Computed values

We ran r²SCAN + SOC on AgGeSbO5 in C2/c and found that its r²SCAN bandgap including SOC is 0.84 eV.
We ran r²SCAN + SOC on Sr4OCl6 in P6_3mc and found that its r²SCAN bandgap including SOC is 5.41 eV.
When C15H14BrNO3 in P-1 is calculated with r²SCAN + SOC, the r²SCAN bandgap including SOC is 2.88 eV.
We ran r²SCAN + SOC on Ca2AgGaF8 in Cmmm and found that its r²SCAN bandgap including SOC is 2.98 eV.